crystal	symmetry	system	method	remark	result	measured
CaMg5P4	P-3m1	at 300 K	DFT (r2SCAN)	-	cubic force at classical thermal amplitudes (% of harmonic) 19; percentage contribution of four-phonon processes to the scattering of heat-carrying phonons 15; off-diagonal contribution to lattice thermal conductivity in percent 10	-
Na₆(PF₆)F₆	P1̄	-	r2SCAN shifted to the HSE06 gap	-	refractive index n (λ → ∞) 1.48; high-frequency relative permittivity 2.19; refractive index at 589 nm 1.85; long-wavelength Δn 0.470; birefringence at 589 nm 1.273; E_onset (direct absorption, α = 1/μm) 2.22 eV	-
SrMnIrGe₂	I4̄m2	-	DFT (r2SCAN)	-	elastic stiffness constant C11 160 GPa; elastic stiffness constant C12 42.3 GPa; elastic stiffness constant C13 54.1 GPa; elastic stiffness constant C33 113 GPa; elastic stiffness constant C44 64.4 GPa; elastic stiffness constant C66 54.4 GPa	-
C₉H₇NO₄	P2₁	-	r2SCAN+rVV10	-	E(VB) − E(VB−1) 0.00 eV	-
NiGe₄	P4/nbm	-	WC	doubtful: it includes the strain energy of another functional's geometry	formation energy per atom -0.02 eV atom⁻¹	-
Mg10In6Ga	P-31m	-	DFT (r2SCAN)	-	optical reflectivity R at 450 nm 80 %; optical reflectivity R at 550 nm 81 %; optical reflectivity R at 633 nm 83 %; optical reflectivity R at 650 nm 83 %	-
interface between Y(0001) and CaF₂(111)	-	-	r2SCAN+rVV10	this method failed a lab check: a work of adhesion's change between two substrates	work of separation (WoS) 0.74 J/m2; interfacial work of adhesion (bounded above by 2γ of the metal) 0.74 J/m2; contact angle θ 113 deg	-
Ti₄SnC₂Se	P6̄m2	-	rev-vdW-DF2	doubtful: it includes the strain energy of another functional's geometry	formation energy per atom -0.98 eV atom⁻¹	-
InGa5Sn	P4/mmm	-	DFT (r2SCAN)	-	400–700 nm absorption cross section per volume of a sphere in water in the small-particle limit 3.8 μm²/μm³; 700–1350 nm absorption cross section per volume of a sphere in water in the small-particle limit 1.1 μm²/μm³	-
melt-quenched amorphous HfO₂-SiO₂-MgO (18 mol% SiO₂ and 8 mol% MgO, balance HfO₂)	-	-	r2SCAN+rVV10	a learned potential made the glass	high-frequency dielectric constant ε∞ 3.82; zero-frequency dielectric constant 15.0	-
CuNpSe₂	P2₁/c	-	DFT (r2SCAN)	-	energy above the hull (EAH) 0.0 meV/atom; cohesion energy 4.62 eV atom⁻¹; density 8.55 g/cm3; ΔEf with SOC -1.237 eV atom⁻¹	-
Co₃NiGe₄	Pm	with the lattice vectors of Ir₃NiGe₄	DFT (PBEsol)	-	DOS within ~0.2 eV of EF 0.639 states/eV per atom	-
SrCaPb2Te4	P2/m	Sn substituting for Pb (site 1 of 2), 1 in 8	optPBE-vdW	doubtful: it includes the strain energy of another functional's geometry	substitution energy 0.35 eV	-
SrMgPd2Al	I-4m2	-	DFT (r2SCAN)	-	interband ε2 at 0.5 eV 50; interband ε2 at 0.75 eV 46; interband ε2 at 1 eV 33; interband ε2 at 1.25 eV 31; interband ε2 at 1.5 eV 25; interband ε2 at 2 eV 8.0	-
RbAgZnSe₂	Cmme	-	r2SCAN+rVV10	-	main component Vzz of the EFG tensor at Rb 1.56 ×10²¹ V/m²; asymmetry parameter of the electric field gradient at Rb 0.99; unsigned quadrupole coupling constant (QCC) of Rb 5.04 MHz; frequency of the uppermost Rb NQR line 2.90 MHz; main component Vzz of the EFG tensor at Ag -20.6 ×10²¹ V/m²; asymmetry parameter of the electric field gradient at Ag 0.38	-
C₁₁H₆ClO₃P	P1̄	under 4.5 GPa	HSE06+D3(BJ)	-	calculated lowest direct band-gap energy E_dir 3.076 eV	-
C₁₂H₂₄AgI₃S₆	C2/m	-	hybrid DFT (HSE06)	-	calculated smallest direct band-gap energy Eg,dir 2.06 eV; calculated Eg (with SOC) 2.06 eV; calculated direct band gap with SOC 2.08 eV	-
YScCr₂B₈	P2/m	-	DFT (r2SCAN)	-	bare plasma frequency ωpl 0.76 eV; root-mean-square Fermi velocity 2.35 ×10⁵ m/s; ρ·λ 209 ×10⁻¹⁶ Ω m²; min. plasma freq. 0.64 eV; largest intraband plasma frequency 0.81 eV; electrical resistivity times electron mean free path (ρ·λ) for transport along the best axis 179 ×10⁻¹⁶ Ω m²	-
melt-quenched amorphous HfO₂-Nb₂O₅-SiO₂ (16.4 mol% SiO₂ and 9.3 mol% Nb₂O₅, balance HfO₂)	-	-	r2SCAN+rVV10	a learned potential made the glass	density 7.35 g/cm3	-
Pt₂CrSe₆	C2/m	-	r2SCAN+rVV10	-	single-layer total magnetization 2.66 μB per formula unit; monolayer thickness t (top to bottom atomic plane) 2.93 Å; single-layer strain on separation from the parent crystal -1.9 %; repeat distance per layer in the bulk 5.65 Å; shortest interlayer contact 3.45 Å	-
Pu2Au3Al4Si2	Cmmm	-	DFT (r2SCAN)	-	average volume of plutonium atoms by Bader partitioning 21.6 Å³; average volume of gold atoms by Bader partitioning 33.5 Å³; average volume of aluminum atoms by Bader partitioning 7.8 Å³; average volume of silicon atoms by Bader partitioning 19.0 Å³	-
La3Fe2C6	P21/m	-	DFT (r2SCAN)	-	average Bader charge of La 1.68 e; average Bader charge of Fe 0.50 e; average Bader charge of C -1.01 e	-
Y₃Cu₄Sn₂Si₂	Immm	-	DFT (r2SCAN)	-	main component Vzz of the EFG tensor at Cu -2.33 ×10²¹ V/m²; asymmetry parameter of the electric field gradient at Cu 0.14; unsigned quadrupole coupling constant (QCC) of Cu 12.4 MHz; frequency of the uppermost Cu NQR line 6.22 MHz; main component Vzz of the EFG tensor at Sn 10.9 ×10²¹ V/m²; asymmetry parameter of the electric field gradient at Sn 0.59	-
Zr₃TiO(100)	Pm3̄m	ZrTi-terminated, with Zr₂O beneath	DFT (r2SCAN)	-	workfunction 3.83 eV	-
PbBr2	R-3m	-	rev-vdW-DF2	-	electron band mass 0.41 m_e	-
Ag₅HgCl₁₂	P1̄	-	r2SCAN+rVV10	-	electron band mass 24.00 m_e	-
WS	I4₁md	with the lattice vectors of NbS	DFT (r2SCAN)	-	min. optical phonon freq. at Γ (imag. as negative) -34.42 1/cm	-
NiPd₆Te	Fm3̄m	u: 3.5, double counting: fixed, bands: pbesol, kelvin: 600	PBEsol+DMFT at 600 K with U = 3.5 eV and a fixed double counting	-	magnetic-ion PDOS normalized to the total DOS at the poorer DMFT gap edge (0 when the gap is absent or determined by a wide band) 0.00 %	-
chalcopyrite ZnGeAs2	I-42d	Al on Zn's site	r2SCAN with HSE06 band edges	further charges may be stable	(+/0) defect level above the top of the valence band 1.03 eV; (+/0) defect level below the bottom of the conduction band 0.00 eV	-
CsRe3Se4Br2	P21/c	-	r2SCAN+rVV10	-	formation energy per atom -0.83 eV atom⁻¹	-
Tl3NbS4	Fdd2	-	r2SCAN+rVV10	-	calculated band gap 2.13 eV	Tl3NbS4 (I-43m): band gap = 2.58 eV
Rb₂AlF₆	P3̄m1	-	BEEF-vdW	-	min. optical phonon freq. at Γ (imag. as negative) 59.35 1/cm	-